At the GGA-PBEsol level, AlGa₂NSb₂ in No. 156 shows an atomic volume of 22.6 Å³ per atom.
At the r²SCAN level, HfCr₂Tl₃S₆ in No. 12 shows an unsigned on-site spin magnetic moment (Cr, w/ SOC) of 2.79 μ_B and a spin contribution to the total magnetic moment with SOC of 6.11 μB per formula unit.
At the B3LYP level, CsTa3O6(SeO3)2 in P-3m1 shows a calculated minimum vertical gap between the valence and conduction bands of 4.44 eV.
According to r²SCAN, RhK₂Rb₂O₄ in No. 12 has a formation energy per atom of -1.30 eV per atom.
According to r2SCAN+U shifted to the HSE06 gap, Mo₃P₄O₁₆ in No. 14 has a refractive index extrapolated to infinite wavelength of 1.91, an optical dielectric constant of 3.64, a n at 589 nm of 2.03, an optical anisotropy Δn in the long-wavelength limit of 0.115, a birefringence (λ = 589 nm) of 0.235 and a photon energy at which the direct absorption coefficient reaches 1 μm⁻¹ of 1.82 eV.
According to r²SCAN, CaCuF6 in R-3 (+1.6% biaxial strain in the (0001) plane) has a unit-cell parameter c of 14.04 angstrom, a mass per unit volume of 3.432 g cm⁻³, a ⟨dNN⟩ of 1.876 angstrom, a shortest Cu–neighbor distance in the first coordination shell of 1.818 angstrom, a maximum first-shell Cu–neighbour separation r_max of 1.818 angstrom and a relative change in the (0001) interplanar spacing of -1.092 %.
According to r²SCAN, GaCoY₂ in No. 38 has a real part of the dielectric function at 633 nm of -5.0 and an imaginary part of the relative permittivity at 633 nm of 19.
At the r²SCAN level, the (011) surface of Gd2Mn2Ni5Cu3 in Cmcm shows a surface formation energy of 1.81 J m-2.
According to r²SCAN, Fe2Ni9Ir in P4/mmm has a Fe 3d partial density of states at the Fermi level per eV per Fe atom of 0.39, a Ni 3d partial density of states at the Fermi level per eV per Ni atom of 0.82 and an Ir 5d partial density of states at the Fermi level per eV per Ir atom of 1.23.
At the r²SCAN level, ZnHgSeS in No. 24 shows a shear modulus of 22 GPa and an E-modulus of 59 GPa.
At the r²SCAN level, ordered Ba₀.₅Sr₀.₅O in No. 166 (temp. 300 K) shows a median mean free path of heat carriers of 14 nm, a median group velocity vg of the heat carriers of 2.5 km s⁻¹ and a median heat-carrier lifetime of 5.4 ps.
At the HSE06 level, BiPd₆La in No. 123 shows an average DOS within approximately ±0.4 eV of the Fermi level of 0.291 states/eV per atom.
According to r²SCAN, Mo₂MnSe₄S₂ in No. 9 has a Weiss temperature θW of -1000 K.
According to r2SCAN+rVV10, BaLaAuS3 in Pnma has an atomic volume of 25.6 Å³ per atom.
According to r2SCAN+rVV10, Hf3Te4 in C2/m has an elastic constant C44 of 52.1 GPa, an elastic constant C55 of 32.1 GPa, an elastic constant C66 of 45.8 GPa, an elastic constant C15 of -13.4 GPa, an elastic constant C25 of 14.0 GPa and an elastic constant C35 of 14.7 GPa.
As measured, unstrained TiBaO3 (tetragonal, P4mm) has a smallest direct gap of 3.05 eV (single crystal, 298 K, from k^2 extrapolation, optical absorption edge). According to r²SCAN, tetragonal TiBaO₃ in No. 99 (sheared by +3.6% between the [100] and [001] axes) has a calculated lowest direct bandgap of 2.799 eV.